DFT results

Within r2SCAN+rVV10, Ba$_{6}$TeSe$_{3}$S$_{2}$ (space group C2/m) is found to have an electron mass (at 3° from the normal to the bc plane) of 0.45 m_e and an electron mass (across that direction) of 0.41 m_e.
Ba$_{6}$Co$_{7}$F$_{26}$ (space group Cm) was studied in r2SCAN+U, where its magnetisation equals 0.063 T.
An ultrathin sheet of As$_{5}$P (+0.75% biaxial strain in its plane) was studied in DFT-HSE06 (remark: doubtful), where its electron affinity equals 3.52 eV.
Within r2SCAN + spin-orbit coupling, BaCd2As2S6 (space group Cmce) is found to have a r2SCAN gap with the coupling of 1.85 eV.
Within DFT-HSE06, NbRuCo2 (space group P4/mmm) (on the lattice of VRuCo2) (remark: doubtful) is found to have a lowest optical phonon at the zone centre (negative if imaginary) of 218.3 cm⁻¹.
Within DFT-r2SCAN, Pd4Cu2B (space group C2/m) is found to have a unscreened plasma energy of free electrons of 5.82 eV, a least unscreened plasma energy over polarisations of 5.63 eV, a plasmonic quality −ε1/ε2 at 633 nm of 0.57, a sunlight absorbed by an opaque piece of 34 %, a daylight through a 10 nm film of 32 % and a width of hyperbolic range of 0.00 eV.
Within DFT-r2SCAN, CsIOF$_{4}$ (space group Pnma) is found to have a bulk modulus of 13 GPa.
Within DFT-HSE06, Ce$_{4}$Si$_{2}$O$_{7}$Se$_{3}$ (space group I4$_{1}$/amd) is found to have a computed band gap of 3.17 eV.
Within r2SCAN+rVV10, Cs4U(SCN)8 (space group P4/n) is found to have a bulk over shear modulus of 2.32, a longitudinal sound speed of 2.46 km/s, a transverse sound speed of 1.29 km/s, a mean sound speed of 1.44 km/s, a Debye temperature of 144 K and a minimum lattice thermal conductivity of 0.32 W/(m K).
Within r2SCAN+U, KNiH$_{9}$C$_{2}$O$_{10}$ (space group P-1) is found to have a magnetisation of 0.11 T.
ZnIn$_{2}$Te$_{2}$Se$_{2}$ (space group C2) was studied in r2SCAN+rVV10 and r2SCAN, where its largest shear thickness coupling k2 equals 2.0 %, its largest clamped film e31f equals 0.20 C/m² and its largest harvesting figure equals 0.41 GPa.
Sc4GeN2S (space group P-6m2) was studied in DFT-r2SCAN, where its volume equals 14.9 Å³/atom.
Within PET-OMat-S (machine-learned potential), NbRh (space group Pmma) is found to have a formation energy of -0.38 eV/atom.
K$_{2}$GdF$_{5}$ (space group Pnma) was studied in DFT-r2SCAN, where its electrons per atom (filled shells, F 2p) equals 5.7 and its band centre from the valence band top (filled shells, F 2p) equals -1.30 eV.
Zr$_{2}$TaAl (space group Pmmm) was studied in DFT-r2SCAN, where its states at the Fermi level per eV per atom of its element (Zr 4d) equals 0.69, its states at the Fermi level per eV per atom of its element (Ta 5d) equals 0.87 and its states at the Fermi level per eV per atom of its element (Al 3p) equals 0.45.
Within r2SCAN+rVV10, a film of hexagonal Cr$_{2}$AlC(0001) on rhombohedral YOF(0001) is found to have a shortest distance across of 2.17 Å and an interface dipole of 1.65 eV.
Within r2SCAN+rVV10 with HSE06 band edges, a film of hexagonal C(0001) on trigonal AlPO$_{4}$(0001) (remark: this method failed a lab check: a barrier's change between two metals on one substrate) is found to have an electron barrier of 1.19 eV and a hole barrier of 6.65 eV.
Ca$_{2}$ZnAsN (space group P2$_{1}$/m) was studied in DFT-r2SCAN, where its bulk over shear modulus equals 1.57, its longitudinal sound speed equals 5.51 km/s, its transverse sound speed equals 3.23 km/s, its mean sound speed equals 3.58 km/s, its Debye temperature equals 396 K and its minimum lattice thermal conductivity equals 0.92 W/(m K).
MgZn (space group Cmmm) was studied in DFT-r2SCAN, where its absorption of a small sphere in water (400 to 700 nm) equals 6.7 μm²/μm³ and its absorption of a small sphere in water (700 to 1350 nm) equals 1.4 μm²/μm³.
Within DFT-r2SCAN, MgB$_{2}$Se$_{3}$S (space group Cm) is found to have a hole mass (harmonic mean over directions) of 0.545 m_e, a highest zone-centre vibration of the computed cell of 737.3 cm⁻¹ and an energy of mixing from MgB2S4 and MgB2Se4 in the I4/m structure of 3.463 meV/atom.
LaGaSe2 (space group Cm) was studied in DFT-HSE06, where its computed band gap equals 0.95 eV.
Ce$_{2}$Cu$_{2}$O$_{2}$TeSe (space group P4mm) was studied in DFT-r2SCAN, where its electrons per atom (filled shells, O 2p) equals 4.7, its band centre from the valence band top (filled shells, O 2p) equals -4.87 eV, its electrons per atom (filled shells, Te 5s) equals 1.7, its band centre from the valence band top (filled shells, Te 5s) equals -12.48 eV, its electrons per atom (filled shells, Te 5p) equals 4.7 and its band centre from the valence band top (filled shells, Te 5p) equals -3.95 eV.
ZrTi$_{2}$Ga (space group P2/m) was studied in DFT-r2SCAN, where its nearest neighbours (Ti–Ga) equals 2.72 Å, its nearest neighbours (Ti–Ti) equals 2.76 Å and its nearest neighbours (Zr–Ga) equals 2.90 Å.
Within DFT-r2SCAN, Gd5Ru2O12 (space group C2/m) (remark: not an altermagnet) is found to have a spin polarisation of a current along its best direction of 0.00 %, a largest altermagnetic splitting of 0.00 eV and a mean altermagnetic splitting of 0.000 eV.